Computed values

hexagonal BaAgSn in P6₃/mmc
functional: r2SCAN
worst-axis resistivity scaling figure of merit ρ_0 × λ: 63.0 ×10⁻¹⁶ Ω m²
spin polarization of the current: 1 %

monoclinic Zr₂BeP in P2₁/m
functional: r2SCAN
worst-axis resistivity scaling figure of merit ρ_0 × λ: 28.0 ×10⁻¹⁶ Ω m²

Ti2AuAl in P4/mmm
functional: r2SCAN
worst-axis resistivity scaling figure of merit ρ_0 × λ: 17.4 ×10⁻¹⁶ Ω m²
spin polarization of the current: -7 %

orthorhombic LaNi₅As₂ in Immm
functional: r2SCAN
worst-axis resistivity scaling figure of merit ρ_0 × λ: 16.1 ×10⁻¹⁶ Ω m²
spin polarization of the current: 41 %

rhombohedral SrIrCu₂ in R3̄m
functional: r2SCAN
worst-axis resistivity scaling figure of merit ρ_0 × λ: 46.1 ×10⁻¹⁶ Ω m²

monoclinic Ir₃Zn in C2/m
functional: r2SCAN
worst-axis resistivity scaling figure of merit ρ_0 × λ: 18.4 ×10⁻¹⁶ Ω m²

tetragonal YMn₉Si₂ in I4₁/amd
functional: r2SCAN
worst-axis resistivity scaling figure of merit ρ_0 × λ: 33.6 ×10⁻¹⁶ Ω m²
spin polarization of the current: 10 %

SrAg2GaS4 in I-42m
functional: r2SCAN
worst-axis resistivity scaling figure of merit ρ_0 × λ: 51.9 ×10⁻¹⁶ Ω m²

tetragonal In₂Se in I4₁/amd
functional: r2SCAN+rVV10
worst-axis resistivity scaling figure of merit ρ_0 × λ: 45.2 ×10⁻¹⁶ Ω m²

PrAu2Al2 in P4/nmm
functional: r2SCAN
worst-axis resistivity scaling figure of merit ρ_0 × λ: 19.8 ×10⁻¹⁶ Ω m²

Sr2Au2Al3 in C2/m
functional: r2SCAN
worst-axis resistivity scaling figure of merit ρ_0 × λ: 26.5 ×10⁻¹⁶ Ω m²

orthorhombic Sr₆In₅ in Immm
functional: r2SCAN
worst-axis resistivity scaling figure of merit ρ_0 × λ: 51.8 ×10⁻¹⁶ Ω m²
spin polarization of the current: -53 %

tetragonal PdPt₉Zn₂ in P4/mmm
functional: r2SCAN
worst-axis resistivity scaling figure of merit ρ_0 × λ: 11.2 ×10⁻¹⁶ Ω m²

orthorhombic MnFe₄Si₃ in Amm2
functional: r2SCAN
worst-axis resistivity scaling figure of merit ρ_0 × λ: 25.4 ×10⁻¹⁶ Ω m²
spin polarization of the current: 53 %

tetragonal Ni₅B₂P in I4/mcm
functional: r2SCAN
worst-axis resistivity scaling figure of merit ρ_0 × λ: 15.0 ×10⁻¹⁶ Ω m²

tetragonal La₁₂Ru₃In₂ in I4/mmm
functional: r2SCAN
worst-axis resistivity scaling figure of merit ρ_0 × λ: 32.5 ×10⁻¹⁶ Ω m²

monoclinic Y₄Ir₂InGe₄ in C2/m
functional: r2SCAN
worst-axis resistivity scaling figure of merit ρ_0 × λ: 34.1 ×10⁻¹⁶ Ω m²

orthorhombic La₂YAl₂ in Immm
functional: r2SCAN
worst-axis resistivity scaling figure of merit ρ_0 × λ: 28.6 ×10⁻¹⁶ Ω m²

orthorhombic Ti₆NbIn₅ in Cmmm
functional: r2SCAN
worst-axis resistivity scaling figure of merit ρ_0 × λ: 30.2 ×10⁻¹⁶ Ω m²

hexagonal Ca₂RhGa₃ in P6₃/mmc
functional: r2SCAN
worst-axis resistivity scaling figure of merit ρ_0 × λ: 22.7 ×10⁻¹⁶ Ω m²

Sr2Pd4ZnIn3 in P-4m2
functional: r2SCAN
worst-axis resistivity scaling figure of merit ρ_0 × λ: 30.0 ×10⁻¹⁶ Ω m²

tetragonal Sc₄RhAg₃ in P4/mmm
functional: r2SCAN
worst-axis resistivity scaling figure of merit ρ_0 × λ: 10.6 ×10⁻¹⁶ Ω m²

V2WMn in P4/mmm
functional: r2SCAN
worst-axis resistivity scaling figure of merit ρ_0 × λ: 31.6 ×10⁻¹⁶ Ω m²

monoclinic La₄InTe₂Se in P2/m
functional: r2SCAN+rVV10
worst-axis resistivity scaling figure of merit ρ_0 × λ: 33.7 ×10⁻¹⁶ Ω m²

tetragonal Hf₂CoB₂ in P4/mbm
functional: r2SCAN
worst-axis resistivity scaling figure of merit ρ_0 × λ: 22.7 ×10⁻¹⁶ Ω m²
spin polarization of the current: 51 %

tetragonal V₂CrGe in P4₂/mmc
functional: r2SCAN
worst-axis resistivity scaling figure of merit ρ_0 × λ: 24.7 ×10⁻¹⁶ Ω m²

monoclinic La₂Ce₃YN₆ in C2/m
functional: r2SCAN
worst-axis resistivity scaling figure of merit ρ_0 × λ: 41.6 ×10⁻¹⁶ Ω m²

monoclinic Mg₈InGa₂ in C2/m
functional: r2SCAN
worst-axis resistivity scaling figure of merit ρ_0 × λ: 15.8 ×10⁻¹⁶ Ω m²

monoclinic Ni₂MnSe₄ in C2/m
functional: r2SCAN
worst-axis resistivity scaling figure of merit ρ_0 × λ: 37.9 ×10⁻¹⁶ Ω m²

Sc4CS in Imma
functional: r2SCAN
worst-axis resistivity scaling figure of merit ρ_0 × λ: 30.3 ×10⁻¹⁶ Ω m²

orthorhombic Ca₃LaAu₂ in Pmc2₁
functional: r2SCAN
worst-axis resistivity scaling figure of merit ρ_0 × λ: 56.3 ×10⁻¹⁶ Ω m²

rhombohedral Rh₃PtZn₄ in R3̄m
functional: r2SCAN
worst-axis resistivity scaling figure of merit ρ_0 × λ: 10.5 ×10⁻¹⁶ Ω m²